Calculated properties

Cs2KFeF6 (Fm-3m), (100) surface, ending in half a plane of Cs over F by r²SCAN+U -> calculated gap at face 3.80 eV
(10-10)-oriented magnesium cyanamide surface (P63/mmc), top layer CN2, then 2 Mg by r2SCAN -> calculated gap at face 3.71 eV
(10-12)-oriented MgBe2N2 surface (P-3m1), top layer a half layer of Mg, then Be by r2SCAN -> calculated gap at face 1.63 eV